First-principles data

| Crystal | Symmetry | Method | Result | observed |
|---|---|---|---|---|
| RbMnBi intermetallic | P4/nmm | r2SCAN+rVV10 shifted to the HSE06 gap | refractive index extrapolated to infinite wavelength 3.01; clamped-ion dielectric permittivity ε(∞) 9.09; 589 nm refractive index 3.84; long-wavelength birefringence 0.263; birefringence at 589 nm 0.486; optical absorption edge at 1 μm⁻¹ (direct transitions only) 1.18 eV | - |
| FrPbCO<sub>3</sub>F | P-6m2 | r2SCAN shifted to the HSE06 gap | refractive index extrapolated to infinite wavelength 1.80; clamped-ion dielectric permittivity ε(∞) 3.22; 589 nm refractive index 1.83; long-wavelength birefringence 0.119; birefringence at 589 nm 0.128; ν<sub>d</sub> 33 | - |
| YCaBaSbO<sub>6</sub> | F-43m | r2SCAN shifted to the HSE06 gap | refractive index extrapolated to infinite wavelength 1.90; clamped-ion dielectric permittivity ε(∞) 3.63; 589 nm refractive index 1.94; ν<sub>d</sub> 42; optical absorption edge at 1 μm⁻¹ (direct transitions only) 6.00 eV; calculated offset of the absorption onset above the band gap 0.71 eV | - |
| CdCs<sub>4</sub>Ge<sub>2</sub>O<sub>7</sub> | P-1 | r2SCAN shifted to the HSE06 gap | refractive index extrapolated to infinite wavelength 1.69; clamped-ion dielectric permittivity ε(∞) 2.86; 589 nm refractive index 1.72; long-wavelength birefringence 0.049; birefringence at 589 nm 0.054; ν<sub>d</sub> 36 | - |
| lithium radium americium oxide (LiRa<sub>2</sub>AmO<sub>6</sub>) | Fm-3m | r2SCAN shifted to the HSE06 gap | refractive index extrapolated to infinite wavelength 2.17; clamped-ion dielectric permittivity ε(∞) 4.73; 589 nm refractive index 2.38; optical absorption edge at 1 μm⁻¹ (direct transitions only) 2.17 eV; calculated offset of the absorption onset above the band gap 0.08 eV; optical absorption edge at 10 μm⁻¹ (direct transitions only) 2.38 eV | - |
| ThPuBr6 | R-3 | r2SCAN+rVV10 shifted to the HSE06 gap | refractive index extrapolated to infinite wavelength 2.24; clamped-ion dielectric permittivity ε(∞) 5.00; 589 nm refractive index 1.80; long-wavelength birefringence 0.079; birefringence at 589 nm 0.206; optical absorption edge at 1 μm⁻¹ (direct transitions only) 1.30 eV | - |
| C<sub>10</sub>H<sub>11</sub>NO<sub>2</sub>S | P-1 | r2SCAN+rVV10 shifted to the HSE06 gap | refractive index extrapolated to infinite wavelength 1.77; clamped-ion dielectric permittivity ε(∞) 3.14; 589 nm refractive index 1.81; long-wavelength birefringence 0.225; birefringence at 589 nm 0.248; ν<sub>d</sub> 26 | - |
| chromium oxide (CrO<sub>3</sub>) | Ama2 | r2SCAN+rVV10 shifted to the HSE06 gap | refractive index extrapolated to infinite wavelength 2.21; clamped-ion dielectric permittivity ε(∞) 4.88; 589 nm refractive index 2.33; long-wavelength birefringence 0.142; birefringence at 589 nm 0.127; ν<sub>d</sub> 13 | CrO3 (Ama2): refractive index 1.874 (film, at 564 nm) |
| C<sub>39</sub>H<sub>31</sub>NO<sub>4</sub>S | P1 | r2SCAN+rVV10 shifted to the HSE06 gap | refractive index extrapolated to infinite wavelength 1.82; clamped-ion dielectric permittivity ε(∞) 3.30; 589 nm refractive index 1.90; long-wavelength birefringence 0.258; birefringence at 589 nm 0.332; ν<sub>d</sub> 11 | - |
| Na2CuPt2O6 | C2/m | r2SCAN shifted to the HSE06 gap | refractive index extrapolated to infinite wavelength 2.13; clamped-ion dielectric permittivity ε(∞) 4.52; 589 nm refractive index 2.19; long-wavelength birefringence 0.308; birefringence at 589 nm 0.349; ν<sub>d</sub> 25 | - |
| lanthanum cadmium palladium oxide (La<sub>2</sub>CdPdO<sub>6</sub>) | P2<sub>1</sub>/c | r2SCAN shifted to the HSE06 gap | refractive index extrapolated to infinite wavelength 2.38; clamped-ion dielectric permittivity ε(∞) 5.66; 589 nm refractive index 2.52; long-wavelength birefringence 0.051; birefringence at 589 nm 0.064; ν<sub>d</sub> 12 | - |
| CrYSeO<sub>6</sub> | P-31c | r2SCAN+U shifted to the HSE06 gap | refractive index extrapolated to infinite wavelength 1.98; clamped-ion dielectric permittivity ε(∞) 3.94; 589 nm refractive index 2.03; long-wavelength birefringence 0.103; birefringence at 589 nm 0.120; ν<sub>d</sub> 33 | - |
| Rb6IBr5 | C2/m | r2SCAN+rVV10 shifted to the HSE06 gap | refractive index extrapolated to infinite wavelength 1.62; clamped-ion dielectric permittivity ε(∞) 2.63; 589 nm refractive index 1.65; long-wavelength birefringence 0.000; birefringence at 589 nm 0.000; ν<sub>d</sub> 35 | - |
| K2Co(HPO3)2·2H2O | C2/m | r2SCAN+U shifted to the HSE06 gap | refractive index extrapolated to infinite wavelength 1.56; clamped-ion dielectric permittivity ε(∞) 2.45; 589 nm refractive index 1.58; long-wavelength birefringence 0.037; birefringence at 589 nm 0.038; ν<sub>d</sub> 64 | - |
| lithium thallium gallium oxide (Li<sub>2</sub>TlGaO<sub>4</sub>) | I-42m | r2SCAN shifted to the HSE06 gap | refractive index extrapolated to infinite wavelength 1.99; clamped-ion dielectric permittivity ε(∞) 3.95; 589 nm refractive index 2.11; long-wavelength birefringence 0.039; birefringence at 589 nm 0.025; optical absorption edge at 1 μm⁻¹ (direct transitions only) 2.63 eV | - |
| tungsten fluoride (WF<sub>5</sub>) | C2/c | r2SCAN+U+rVV10 shifted to the HSE06 gap | refractive index extrapolated to infinite wavelength 1.68; clamped-ion dielectric permittivity ε(∞) 2.82; 589 nm refractive index 1.71; long-wavelength birefringence 0.106; birefringence at 589 nm 0.121; optical absorption edge at 1 μm⁻¹ (direct transitions only) 2.64 eV | - |
| C7H14N4OS | P-1 | r2SCAN+rVV10 shifted to the HSE06 gap | refractive index extrapolated to infinite wavelength 1.81; clamped-ion dielectric permittivity ε(∞) 3.28; 589 nm refractive index 1.90; long-wavelength birefringence 0.570; birefringence at 589 nm 0.731; optical absorption edge at 1 μm⁻¹ (direct transitions only) 3.68 eV | - |
| ordered MnI<sub>0.5</sub>Br<sub>1.5</sub> | P-3m1 | r2SCAN+U+rVV10 shifted to the HSE06 gap | refractive index extrapolated to infinite wavelength 2.01; clamped-ion dielectric permittivity ε(∞) 4.04; 589 nm refractive index 2.07; long-wavelength birefringence 0.040; birefringence at 589 nm 0.046; ν<sub>d</sub> 25 | - |
| C<sub>15</sub>H<sub>24</sub>Cl<sub>2</sub>FeN<sub>24</sub>O<sub>8</sub> | R3 | r2SCAN+rVV10 shifted to the HSE06 gap | refractive index extrapolated to infinite wavelength 1.69; clamped-ion dielectric permittivity ε(∞) 2.87; 589 nm refractive index 1.72; long-wavelength birefringence 0.008; birefringence at 589 nm 0.005; ν<sub>d</sub> 35 | - |
| La2ZrN2Te2 | I4/mmm | r2SCAN shifted to the HSE06 gap | refractive index extrapolated to infinite wavelength 3.17; clamped-ion dielectric permittivity ε(∞) 10.0; 589 nm refractive index 3.74; long-wavelength birefringence 0.067; birefringence at 589 nm 0.167; optical absorption edge at 1 μm⁻¹ (direct transitions only) 1.48 eV | - |
| lithium samarium thulium telluride (Li<sub>4</sub>SmTm<sub>3</sub>Te<sub>8</sub>) | R-3m | r2SCAN+rVV10 shifted to the HSE06 gap | refractive index extrapolated to infinite wavelength 2.77; clamped-ion dielectric permittivity ε(∞) 7.68; 589 nm refractive index 3.15; long-wavelength birefringence 0.139; birefringence at 589 nm 0.275; optical absorption edge at 1 μm⁻¹ (direct transitions only) 2.78 eV | - |
| uranium titanium iodide (UTiI<sub>6</sub>) | C2/m | r2SCAN+U+rVV10 shifted to the HSE06 gap | refractive index extrapolated to infinite wavelength 2.25; clamped-ion dielectric permittivity ε(∞) 5.08; long-wavelength birefringence 0.361; birefringence at 589 nm 1.154; optical absorption edge at 1 μm⁻¹ (direct transitions only) 1.42 eV; calculated offset of the absorption onset above the band gap 0.09 eV | - |
| strontium lead sulfide (SrPb<sub>4</sub>S<sub>5</sub>) | Immm | r2SCAN+rVV10 shifted to the HSE06 gap | refractive index extrapolated to infinite wavelength 3.25; clamped-ion dielectric permittivity ε(∞) 10.6; 589 nm refractive index 3.92; long-wavelength birefringence 0.169; birefringence at 589 nm 0.330; optical absorption edge at 1 μm⁻¹ (direct transitions only) 1.61 eV | - |
| alpha-SmB3O6 | - | r2SCAN shifted to the HSE06 gap | refractive index extrapolated to infinite wavelength 1.73; clamped-ion dielectric permittivity ε(∞) 3.01; 589 nm refractive index 1.75; long-wavelength birefringence 0.072; birefringence at 589 nm 0.075; ν<sub>d</sub> 71 | - |
| ZnCaTeO<sub>5</sub> | C2/c | r2SCAN shifted to the HSE06 gap | refractive index extrapolated to infinite wavelength 1.85; clamped-ion dielectric permittivity ε(∞) 3.40; 589 nm refractive index 1.88; long-wavelength birefringence 0.039; birefringence at 589 nm 0.039; ν<sub>d</sub> 35 | - |
| sodium barium phosphide (Na<sub>4</sub>Ba<sub>3</sub>P<sub>4</sub>) | Immm | r2SCAN+rVV10 shifted to the HSE06 gap | refractive index extrapolated to infinite wavelength 2.70; clamped-ion dielectric permittivity ε(∞) 7.31; 589 nm refractive index 3.12; long-wavelength birefringence 0.118; birefringence at 589 nm 0.089; optical absorption edge at 1 μm⁻¹ (direct transitions only) 1.61 eV | - |
| cesium iron palladium bromide (CsFe<sub>2</sub>PdBr<sub>8</sub>) | P1 | r2SCAN+U+rVV10 shifted to the HSE06 gap | refractive index extrapolated to infinite wavelength 2.16; clamped-ion dielectric permittivity ε(∞) 4.65; 589 nm refractive index 2.21; long-wavelength birefringence 0.069; birefringence at 589 nm 0.104; optical absorption edge at 1 μm⁻¹ (direct transitions only) 1.46 eV | - |
| FrGdPo2 | R-3m | r2SCAN+rVV10 shifted to the HSE06 gap | refractive index extrapolated to infinite wavelength 2.68; clamped-ion dielectric permittivity ε(∞) 7.18; 589 nm refractive index 3.27; long-wavelength birefringence 0.121; birefringence at 589 nm 0.281; optical absorption edge at 1 μm⁻¹ (direct transitions only) 1.97 eV | - |
| strontium cobalt fluoride (SrCoF<sub>5</sub>) | C2/c | r2SCAN+U shifted to the HSE06 gap | refractive index extrapolated to infinite wavelength 1.49; clamped-ion dielectric permittivity ε(∞) 2.21; 589 nm refractive index 1.51; long-wavelength birefringence 0.089; birefringence at 589 nm 0.103; ν<sub>d</sub> 36 | - |
| C<sub>9</sub>H<sub>12</sub>N<sub>2</sub>O<sub>4</sub> | Cc | r2SCAN+rVV10 shifted to the HSE06 gap | refractive index extrapolated to infinite wavelength 1.60; clamped-ion dielectric permittivity ε(∞) 2.56; 589 nm refractive index 1.62; long-wavelength birefringence 0.087; birefringence at 589 nm 0.091; ν<sub>d</sub> 50 | - |
| C<sub>5</sub>H<sub>5</sub>N<sub>3</sub>O | P2<sub>1</sub>/c | r2SCAN+rVV10 shifted to the HSE06 gap | refractive index extrapolated to infinite wavelength 1.75; clamped-ion dielectric permittivity ε(∞) 3.08; 589 nm refractive index 1.79; long-wavelength birefringence 0.311; birefringence at 589 nm 0.337; ν<sub>d</sub> 29 | - |
| sodium cadmium fluoride (NaCd<sub>2</sub>F<sub>5</sub>) | Cmcm | r2SCAN shifted to the HSE06 gap | refractive index extrapolated to infinite wavelength 1.43; clamped-ion dielectric permittivity ε(∞) 2.05; 589 nm refractive index 1.44; long-wavelength birefringence 0.008; birefringence at 589 nm 0.009; ν<sub>d</sub> 64 | - |